Computed values

ordered Sr0.25Ca0.75Mg (space group P4/mmm)
functional: r2SCAN
energy above the hull (EAH): 35 meV atom⁻¹
cohesive energy: 1.93 eV/atom
density of states at the Fermi level: 0.84 per eV per atom
unrenormalized Sommerfeld coefficient γ0: 3.98 mJ/(mol K²)
density: 1.94 g/cm³

Ta2VMn (space group P4/mmm)
functional: r2SCAN
energy above the hull (EAH): 82 meV atom⁻¹
cohesive energy: 6.01 eV/atom
density of states at the Fermi level: 0.69 per eV per atom
unrenormalized Sommerfeld coefficient γ0: 6.48 mJ/(mol K²)
density: 12.94 g/cm³
heat of formation with spin-orbit effects included: -0.071 eV/atom

Y4InN2S (space group P-6m2)
functional: r2SCAN
energy above the hull (EAH): 63 meV atom⁻¹
cohesive energy: 5.57 eV/atom
density of states at the Fermi level: 0.41 per eV per atom
unrenormalized Sommerfeld coefficient γ0: 7.84 mJ/(mol K²)
density: 5.62 g/cm³

RhNbO4 (space group Cmmm)
functional: r2SCAN
energy above the hull (EAH): 51 meV atom⁻¹
cohesive energy: 5.90 eV/atom
density of states at the Fermi level: 0.13 per eV per atom
unrenormalized Sommerfeld coefficient γ0: 1.86 mJ/(mol K²)
density: 6.45 g/cm³

LaCo5Si3 (space group Cmcm)
functional: r2SCAN
energy above the hull (EAH): 20 meV atom⁻¹
cohesive energy: 5.08 eV/atom
density of states at the Fermi level: 0.40 per eV per atom
unrenormalized Sommerfeld coefficient γ0: 8.37 mJ/(mol K²)
density: 6.80 g/cm³

NaTl2NpCl8 (space group P2/m)
functional: r2SCAN+rVV10
energy above the hull (EAH): 108 meV atom⁻¹
cohesive energy: 3.43 eV/atom
density of states at the Fermi level: 0.18 per eV per atom
unrenormalized Sommerfeld coefficient γ0: 5.3 mJ/(mol K²)
density: 4.30 g/cm³
heat of formation with spin-orbit effects included: -1.630 eV/atom

Y2Ni5Zn12 (space group R-3m)
functional: r2SCAN
energy above the hull (EAH): 34 meV atom⁻¹
cohesive energy: 2.90 eV/atom
density of states at the Fermi level: 0.51 per eV per atom
unrenormalized Sommerfeld coefficient γ0: 23.0 mJ/(mol K²)
density: 7.64 g/cm³

V4Ru5In (space group P4/mmm)
functional: r2SCAN
energy above the hull (EAH): 6 meV atom⁻¹
cohesive energy: 5.56 eV/atom
density of states at the Fermi level: 0.85 per eV per atom
unrenormalized Sommerfeld coefficient γ0: 20.0 mJ/(mol K²)
density: 9.73 g/cm³

Ba2Au7Bi (space group P-4m2)
functional: r2SCAN
energy above the hull (EAH): 61 meV atom⁻¹
cohesive energy: 3.55 eV/atom
density of states at the Fermi level: 0.29 per eV per atom
unrenormalized Sommerfeld coefficient γ0: 6.7 mJ/(mol K²)
density: 12.24 g/cm³
heat of formation with spin-orbit effects included: -0.494 eV/atom

Ba6Tc2ON6 (space group R-3)
functional: r2SCAN
energy above the hull (EAH): 3 meV atom⁻¹
cohesive energy: 4.84 eV/atom
density of states at the Fermi level: 0.39 per eV per atom
unrenormalized Sommerfeld coefficient γ0: 13.7 mJ/(mol K²)
density: 5.65 g/cm³

PdPt14Al (space group Amm2)
functional: r2SCAN
energy above the hull (EAH): 45 meV atom⁻¹
cohesive energy: 5.61 eV/atom
density of states at the Fermi level: 1.53 per eV per atom
unrenormalized Sommerfeld coefficient γ0: 57.6 mJ/(mol K²)
density: 19.58 g/cm³
heat of formation with spin-orbit effects included: -0.151 eV/atom

RhSbO4 (space group Cmmm)
functional: r2SCAN
energy above the hull (EAH): 34 meV atom⁻¹
cohesive energy: 4.50 eV/atom
density of states at the Fermi level: 0.06 per eV per atom
unrenormalized Sommerfeld coefficient γ0: 0.78 mJ/(mol K²)
density: 7.18 g/cm³
heat of formation with spin-orbit effects included: -1.267 eV/atom

Co2VGe (space group P6_3/mmc)
functional: r2SCAN
energy above the hull (EAH): 163 meV atom⁻¹
cohesive energy: 4.62 eV/atom
density of states at the Fermi level: 0.45 per eV per atom
unrenormalized Sommerfeld coefficient γ0: 4.24 mJ/(mol K²)
density: 8.22 g/cm³

Y2AgAl (space group Fm-3m)
functional: r2SCAN
energy above the hull (EAH): 13 meV atom⁻¹
cohesive energy: 4.06 eV/atom
density of states at the Fermi level: 0.58 per eV per atom
unrenormalized Sommerfeld coefficient γ0: 5.48 mJ/(mol K²)
density: 5.38 g/cm³

YTe2Se (space group Cmcm)
functional: r2SCAN+rVV10
energy above the hull (EAH): 28 meV atom⁻¹
cohesive energy: 4.26 eV/atom
density of states at the Fermi level: 0.15 per eV per atom
unrenormalized Sommerfeld coefficient γ0: 1.44 mJ/(mol K²)
density: 6.31 g/cm³
heat of formation with spin-orbit effects included: -1.240 eV/atom

Li2AuCd2 (space group C2/m)
functional: r2SCAN
energy above the hull (EAH): 7 meV atom⁻¹
cohesive energy: 2.11 eV/atom
density of states at the Fermi level: 0.29 per eV per atom
unrenormalized Sommerfeld coefficient γ0: 3.45 mJ/(mol K²)
density: 8.18 g/cm³
heat of formation with spin-orbit effects included: -0.371 eV/atom